Computed values

r²SCAN+D4 gives monoclinic Zn2Ga2InAlO8 in C2/m a conventional cell volume of 296.6 Å³, a number of atoms in the cell of 28 and a volume per atom of 10.59 Å³.
HSE06+D3 predicts that scheelite-type sodium lanthanum double tungstate in I-4 has a conventional cell volume of 322.8 Å³ and a number of formula units Z of 2.
rigid-ion Morse (force field) gives cassiterite (tin(IV) oxide) a conventional cell volume of 71.80 Å³ and a number of atoms in the cell of 6.
r²SCAN+U gives trigonal PuCdBiO6 in P-31c a conventional cell volume of 263.0 Å³ and a number of atoms in the cell of 18.
PET-OMat-S (machine-learned potential) predicts that cubic TiTa3B4 in Pm-3m has a conventional cell volume of 95.99 Å³, a number of atoms in the cell of 8 and a volume per atom of 12.00 Å³.
RPBE gives gallium mononitride a conventional cell volume (4 atoms) of 48.70 Å³.
DFT-PBEsol gives triclinic CdZnSi2P3As in P1 a conventional cell volume of 163.3 Å³, a number of formula units Z of 1 and a volume per atom of 20.41 Å³.
SevenNet-l3i5 (machine-learned potential) gives TiNbSi2 in Immm a conventional cell volume (Z = 2) of 123.6 Å³.
DFT-PBEsol predicts that trigonal Sr2CN2F2 in P-3m1 has a conventional cell volume (7 atoms) of 115.5 Å³ and a volume per atom of 16.50 Å³.
DFT-PBEsol gives trigonal CuNi2 in P-3m1 a conventional cell volume of 31.92 Å³ and a number of atoms in the cell of 3.
DFT-r2SCAN predicts that BaCaPb in P4/nmm has a conventional cell volume (6 atoms) of 238.7 Å³ and a volume per atom of 39.78 Å³.
PET-MAD-S 1.6 (machine-learned potential) gives tetragonal Zn6VTi in P4/mmm a conventional cell volume (8 atoms) of 111.9 Å³.
DFT-r2SCAN gives hexagonal Rh6CaSbAs3 in P-6m2 a conventional cell volume (11 atoms) of 178.5 Å³ and a volume per atom of 16.23 Å³.
DFT-PBEsol gives tetragonal SbCoS3 in P4mm a conventional cell volume of 92.93 Å³ and a number of formula units Z of 1.
DFT-PBEsol gives orthorhombic Al2NiY in Cmcm a conventional cell volume (16 atoms) of 277.6 Å³.
DFT-r2SCAN gives half-Heusler HfPdSn in F-43m a conventional cell volume of 252.1 Å³ and a number of atoms in the cell of 12.
DFT-PBEsol predicts that tetragonal lithium metaaluminate in P4/mmm has a conventional cell volume (4 atoms) of 30.07 Å³.
DFT-PBE gives rhombohedral GaIn4As5 in R3m a conventional cell volume (hexagonal axes) of 853.2 Å³ and a number of formula units Z of 3.
MACE-MPA-0 (machine-learned potential) predicts that alpha-ditantalum carbide has a conventional cell volume (3 atoms) of 41.45 Å³ and a volume per atom of 13.82 Å³.
DFT-HSE06 predicts that InVO4 in I41/a has a conventional cell volume of 262.6 Å³ and a number of formula units Z of 4.
DFT-PBE predicts that perovskite RbMnF3 in Pm-3m has a conventional cell volume (5 atoms) of 79.40 Å³.
DFT-r2SCAN gives orthorhombic Fe2KAsS2 in Cmcm a conventional cell volume (Z = 4) of 565.9 Å³.
DFT-r2SCAN predicts that Ag2Al2STe3 in C2 has a conventional cell volume of 448.4 Å³, a number of formula units Z of 2 and a volume per atom of 28.02 Å³.
DFT-r2SCAN gives Ti3MoCo2Si2Ge in Pm a conventional cell volume of 123.3 Å³, a number of formula units Z of 1 and a volume per atom of 13.70 Å³.